First-principles data

At the PBE+D3(BJ) level, trigonal MgZnO$_2$ in P3m1 shows a unit cell volume of 48.24 Å³ and a number of formula units Z of 1.